Simulation summary

Crystal, Symmetry, Functional, Result
elemental silver, I4/mmm, LDA, cell volume (2 atoms) 32.35 Å³
Ta₂OsIrSi₂, P2₁/m, PBE, cell volume (12 atoms) 179.8 Å³
TaNbC₂, P4/mmm, PBE, conventional cell volume (4 atoms) 44.92 Å³; volume per atom 11.23 Å³
PaIrSe₄, P2/m, r2SCAN, conventional cell volume (Z = 1) 154.9 Å³
MnFe₄Pt₂Ni₃, Pm, PBE, unit cell volume (Z = 1) 126.5 Å³
ZrAl, P4/mmm, r2SCAN, unit cell volume (2 atoms) 38.44 Å³; volume per atom 19.22 Å³
Au₂In, I4/mmm, MACE-MPA-0 (machine-learned potential), unit-cell volume 119.9 Å³; number of formula units Z 2; volume per atom 19.98 Å³
Cs₂NaAsO₄, P2₁/m, r2SCAN, volume of the conventional unit cell (16 atoms) 308.6 Å³; volume per atom 19.29 Å³
V₂NiPtSi₂, Pmn2₁, r2SCAN, cell volume V (12 atoms) 160.7 Å³
Rb₄Sb₃Br₃, Cm, PET-OMAD-S (machine-learned potential), unit cell volume 794.2 Å³; number of atoms in the cell 20
strontium, Fm3̄m, PBE, unit cell volume (4 atoms) 219.2 Å³
Zr₃MnRuAlO, F4̄3m, r2SCAN, volume of the conventional unit cell (112 atoms) 1772 Å³